Simulation summary

HSE06 + SOC gives positive charge carriers (holes) in orthorhombic lithium magnesium nitride a Seebeck coefficient α for a doping density of 1e+18/cm³ at 900 K of 845 μV K⁻¹, a Seebeck coefficient α for a doping density of 1e+19/cm³ at 900 K of 647 μV K⁻¹, a Seebeck coefficient α for a doping density of 1e+20/cm³ at 900 K of 449 μV K⁻¹ and a Seebeck coefficient α for a doping density of 1e+21/cm³ at 900 K of 256 μV K⁻¹.
HSE06 + SOC gives n-type carriers in LuAl3C3 (P6_3/mmc, hexagonal) a Seebeck coefficient α for a doping density of 1e+18/cm³ at 900 K of -336 μV K⁻¹, a Seebeck coefficient α for a doping density of 1e+19/cm³ at 900 K of -413 μV K⁻¹, a Seebeck coefficient α for a doping density of 1e+20/cm³ at 900 K of -230 μV K⁻¹ and a Seebeck coefficient α for a doping density of 1e+21/cm³ at 900 K of -82 μV K⁻¹.
HSE06 + SOC predicts that electrons in Sr2BiScO6 (P21/c) has a Seebeck coefficient α for a doping density of 1e+18/cm³ at 900 K of -682 μV K⁻¹, a Seebeck coefficient α for a doping density of 1e+19/cm³ at 900 K of -484 μV K⁻¹, a Seebeck coefficient α for a doping density of 1e+20/cm³ at 900 K of -290 μV K⁻¹ and a Seebeck coefficient α for a doping density of 1e+21/cm³ at 900 K of -124 μV K⁻¹.
r²SCAN + SOC predicts that positive charge carriers (holes) in CsNbN2 (Fd-3m, cubic) has a Seebeck coefficient α for a doping density of 1e+18/cm³ at 900 K of 740 μV K⁻¹, a Seebeck coefficient α for a doping density of 1e+19/cm³ at 900 K of 542 μV K⁻¹, a Seebeck coefficient α for a doping density of 1e+20/cm³ at 900 K of 343 μV K⁻¹ and a Seebeck coefficient α for a doping density of 1e+21/cm³ at 900 K of 148 μV K⁻¹.
HSE06 + SOC predicts that positive charge carriers (holes) in In2AlP3 (I-4m2, tetragonal) has a Seebeck coefficient α for a doping density of 1e+18/cm³ at 900 K of 668 μV K⁻¹, a Seebeck coefficient α for a doping density of 1e+19/cm³ at 900 K of 471 μV K⁻¹, a Seebeck coefficient α for a doping density of 1e+20/cm³ at 900 K of 281 μV K⁻¹ and a Seebeck coefficient α for a doping density of 1e+21/cm³ at 900 K of 125 μV K⁻¹.
r²SCAN + SOC gives positive charge carriers (holes) in Zr2TiNi3PdAs4 (Pm, monoclinic) (remark: The undoped crystal's own electrons and holes change the coefficient by 10 μV/K or more up to 10²⁰ per cm³ at 300 K, up to 10²¹ at 600 K and up to 10²¹ at 900 K, and the second set's often at heavier doping and lower temperature too. Those values, of which some even have their sign reversed, hang on the overlap, and on giving electrons and holes the same relaxation time. r2SCAN can close a real gap. HSE06 gives these bands no gap) a Seebeck coefficient α for a doping density of 1e+18/cm³ at 900 K of -13 μV K⁻¹, a Seebeck coefficient α for a doping density of 1e+19/cm³ at 900 K of -13 μV K⁻¹, a Seebeck coefficient α for a doping density of 1e+20/cm³ at 900 K of -10 μV K⁻¹ and a Seebeck coefficient α for a doping density of 1e+21/cm³ at 900 K of 16 μV K⁻¹.
r²SCAN + SOC predicts that positive charge carriers (holes) in MgTiRhAl (F-43m, cubic) (remark: The undoped crystal's own electrons and holes change the coefficient by 10 μV/K or more up to 10¹⁸ per cm³ at 600 K and up to 10¹⁹ at 900 K, and the second set's often at heavier doping and lower temperature too. Those values hang on the gap, and on giving electrons and holes the same relaxation time. HSE06 gives these bands a gap of 1.11 eV) has a Seebeck coefficient α for a doping density of 1e+18/cm³ at 900 K of 122 μV K⁻¹, a Seebeck coefficient α for a doping density of 1e+19/cm³ at 900 K of 437 μV K⁻¹, a Seebeck coefficient α for a doping density of 1e+20/cm³ at 900 K of 488 μV K⁻¹ and a Seebeck coefficient α for a doping density of 1e+21/cm³ at 900 K of 295 μV K⁻¹.
HSE06 + SOC gives holes in NH6AsO4 (I-42d) (remark: The holes are so heavy that they may hop rather than move in bands, which the calculation assumes) a Seebeck coefficient α for a doping density of 1e+18/cm³ at 900 K of 872 μV K⁻¹, a Seebeck coefficient α for a doping density of 1e+19/cm³ at 900 K of 673 μV K⁻¹, a Seebeck coefficient α for a doping density of 1e+20/cm³ at 900 K of 475 μV K⁻¹ and a Seebeck coefficient α for a doping density of 1e+21/cm³ at 900 K of 275 μV K⁻¹.
r²SCAN + SOC predicts that positive charge carriers (holes) in Tl2BeF4 (thallium fluoroberyllate) (Pnma, orthorhombic) (remark: The holes are so heavy that they may hop rather than move in bands, which the calculation assumes) has a Seebeck coefficient α for a doping density of 1e+18/cm³ at 900 K of 862 μV K⁻¹, a Seebeck coefficient α for a doping density of 1e+19/cm³ at 900 K of 664 μV K⁻¹, a Seebeck coefficient α for a doping density of 1e+20/cm³ at 900 K of 465 μV K⁻¹ and a Seebeck coefficient α for a doping density of 1e+21/cm³ at 900 K of 266 μV K⁻¹.
r²SCAN + SOC gives n-type carriers in AgGa5Se4S4 (P-42m, tetragonal) (remark: The undoped crystal's own electrons and holes change the coefficient by 10 μV/K or more up to 10¹⁸ per cm³ at 900 K, and the second set's often at heavier doping and lower temperature too. Those values hang on the gap, and on giving electrons and holes the same relaxation time. r2SCAN usually makes a gap too narrow. HSE06 gives these bands a gap of 1.49 eV) a Seebeck coefficient α for a doping density of 1e+18/cm³ at 900 K of -458 μV K⁻¹, a Seebeck coefficient α for a doping density of 1e+19/cm³ at 900 K of -292 μV K⁻¹ and a Seebeck coefficient α for a doping density of 1e+20/cm³ at 900 K of -158 μV K⁻¹.
HSE06 + SOC predicts that n-type carriers in YbMgNiH4 (P2_13, cubic) has a Seebeck coefficient α for a doping density of 1e+18/cm³ at 900 K of -794 μV K⁻¹, a Seebeck coefficient α for a doping density of 1e+19/cm³ at 900 K of -596 μV K⁻¹, a Seebeck coefficient α for a doping density of 1e+20/cm³ at 900 K of -398 μV K⁻¹ and a Seebeck coefficient α for a doping density of 1e+21/cm³ at 900 K of -201 μV K⁻¹.
r²SCAN + SOC predicts that positive charge carriers (holes) in walstromite (BaCa2Si3O9) has a Seebeck coefficient α for a doping density of 1e+18/cm³ at 900 K of 742 μV K⁻¹, a Seebeck coefficient α for a doping density of 1e+19/cm³ at 900 K of 543 μV K⁻¹, a Seebeck coefficient α for a doping density of 1e+20/cm³ at 900 K of 344 μV K⁻¹ and a Seebeck coefficient α for a doping density of 1e+21/cm³ at 900 K of 129 μV K⁻¹.
HSE06 + SOC predicts that n-type carriers in Sc2O2(SeO3) (P2_1/c, monoclinic) has a Seebeck coefficient α for a doping density of 1e+18/cm³ at 900 K of -716 μV K⁻¹, a Seebeck coefficient α for a doping density of 1e+19/cm³ at 900 K of -518 μV K⁻¹, a Seebeck coefficient α for a doping density of 1e+20/cm³ at 900 K of -321 μV K⁻¹ and a Seebeck coefficient α for a doping density of 1e+21/cm³ at 900 K of -135 μV K⁻¹.
r²SCAN + SOC gives positive charge carriers (holes) in Ag2BeSnSe4 (I-42m, tetragonal) (remark: The undoped crystal's own electrons and holes change the coefficient by 10 μV/K or more up to 10¹⁸ per cm³ at 300 K, up to 10¹⁹ at 600 K and up to 10²⁰ at 900 K, and the second set's often at heavier doping and lower temperature too. Those values, of which some even have their sign reversed, hang on the gap, and on giving electrons and holes the same relaxation time. r2SCAN usually makes a gap too narrow. HSE06 gives these bands a gap of 0.64 eV) a Seebeck coefficient α for a doping density of 1e+18/cm³ at 900 K of -94 μV K⁻¹, a Seebeck coefficient α for a doping density of 1e+19/cm³ at 900 K of -45 μV K⁻¹, a Seebeck coefficient α for a doping density of 1e+20/cm³ at 900 K of 246 μV K⁻¹ and a Seebeck coefficient α for a doping density of 1e+21/cm³ at 900 K of 156 μV K⁻¹.
r²SCAN + SOC gives electrons in C4H12N12Na2O6 (C2/m) (remark: The electrons are so heavy that they may hop rather than move in bands, which the calculation assumes) a Seebeck coefficient α for a doping density of 1e+18/cm³ at 900 K of -753 μV K⁻¹, a Seebeck coefficient α for a doping density of 1e+19/cm³ at 900 K of -555 μV K⁻¹, a Seebeck coefficient α for a doping density of 1e+20/cm³ at 900 K of -356 μV K⁻¹ and a Seebeck coefficient α for a doping density of 1e+21/cm³ at 900 K of -143 μV K⁻¹.
r²SCAN + SOC predicts that positive charge carriers (holes) in Ca5Te4Se (Immm, orthorhombic) has a Seebeck coefficient α for a doping density of 1e+18/cm³ at 900 K of 591 μV K⁻¹, a Seebeck coefficient α for a doping density of 1e+19/cm³ at 900 K of 395 μV K⁻¹, a Seebeck coefficient α for a doping density of 1e+20/cm³ at 900 K of 210 μV K⁻¹ and a Seebeck coefficient α for a doping density of 1e+21/cm³ at 900 K of 67 μV K⁻¹.
HSE06 + SOC predicts that positive charge carriers (holes) in K2AgSb (Cmcm, orthorhombic) has a Seebeck coefficient α for a doping density of 1e+18/cm³ at 900 K of 805 μV K⁻¹, a Seebeck coefficient α for a doping density of 1e+19/cm³ at 900 K of 606 μV K⁻¹, a Seebeck coefficient α for a doping density of 1e+20/cm³ at 900 K of 409 μV K⁻¹ and a Seebeck coefficient α for a doping density of 1e+21/cm³ at 900 K of 216 μV K⁻¹.
r²SCAN + SOC predicts that holes in NiSi3P4 (I-42m) (remark: The undoped crystal's own electrons and holes change the coefficient by 10 μV/K or more up to 10¹⁹ per cm³ at 600 K and up to 10²⁰ at 900 K, and the second set's often at heavier doping and lower temperature too. Those values hang on the gap, and on giving electrons and holes the same relaxation time. r2SCAN usually makes a gap too narrow. HSE06 gives these bands a gap of 0.90 eV) has a Seebeck coefficient α for a doping density of 1e+18/cm³ at 900 K of 25 μV K⁻¹, a Seebeck coefficient α for a doping density of 1e+19/cm³ at 900 K of 141 μV K⁻¹, a Seebeck coefficient α for a doping density of 1e+20/cm³ at 900 K of 307 μV K⁻¹ and a Seebeck coefficient α for a doping density of 1e+21/cm³ at 900 K of 159 μV K⁻¹.
r²SCAN + SOC predicts that positive charge carriers (holes) in KCu3Te2 (C2/m, monoclinic) (remark: The undoped crystal's own electrons and holes change the coefficient by 10 μV/K or more up to 10¹⁸ per cm³ at 900 K, and the second set's often at heavier doping and lower temperature too. Those values hang on the gap, and on giving electrons and holes the same relaxation time. r2SCAN usually makes a gap too narrow. HSE06 gives these bands a gap of 1.28 eV) has a Seebeck coefficient α for a doping density of 1e+19/cm³ at 900 K of 443 μV K⁻¹, a Seebeck coefficient α for a doping density of 1e+20/cm³ at 900 K of 252 μV K⁻¹ and a Seebeck coefficient α for a doping density of 1e+21/cm³ at 900 K of 88 μV K⁻¹.
r²SCAN + SOC predicts that n-type carriers in MgCdSn2P4 (I-4, tetragonal) has a Seebeck coefficient α for a doping density of 1e+18/cm³ at 900 K of -430 μV K⁻¹, a Seebeck coefficient α for a doping density of 1e+19/cm³ at 900 K of -252 μV K⁻¹ and a Seebeck coefficient α for a doping density of 1e+20/cm³ at 900 K of -170 μV K⁻¹.
r²SCAN + SOC gives positive charge carriers (holes) in hexagonal barium titanate a Seebeck coefficient α for a doping density of 1e+18/cm³ at 900 K of 806 μV K⁻¹, a Seebeck coefficient α for a doping density of 1e+19/cm³ at 900 K of 608 μV K⁻¹, a Seebeck coefficient α for a doping density of 1e+20/cm³ at 900 K of 411 μV K⁻¹ and a Seebeck coefficient α for a doping density of 1e+21/cm³ at 900 K of 224 μV K⁻¹.
r²SCAN + SOC gives n-type carriers in CaB4O6F2 (P-1, triclinic) a Seebeck coefficient α for a doping density of 1e+18/cm³ at 900 K of -585 μV K⁻¹, a Seebeck coefficient α for a doping density of 1e+19/cm³ at 900 K of -387 μV K⁻¹, a Seebeck coefficient α for a doping density of 1e+20/cm³ at 900 K of -199 μV K⁻¹ and a Seebeck coefficient α for a doping density of 1e+21/cm³ at 900 K of -58 μV K⁻¹.
HSE06 + SOC predicts that electrons in HgCdSe2 (Pmn21) has a Seebeck coefficient α for a doping density of 1e+18/cm³ at 900 K of -272 μV K⁻¹ and a Seebeck coefficient α for a doping density of 1e+19/cm³ at 900 K of -134 μV K⁻¹.
HSE06 + SOC predicts that electrons in Cd4SeS3 (Pmn21) has a Seebeck coefficient α for a doping density of 1e+18/cm³ at 900 K of -405 μV K⁻¹, a Seebeck coefficient α for a doping density of 1e+19/cm³ at 900 K of -216 μV K⁻¹ and a Seebeck coefficient α for a doping density of 1e+20/cm³ at 900 K of -76 μV K⁻¹.